Computed values

Within MACE-MPA-0 (machine-learned potential), La2RhIn4Si2 [I4/mmm] is found to have a cell volume V of 433.7 Å³, a number of atoms in the cell of 18 and a volume per atom of 24.10 Å³.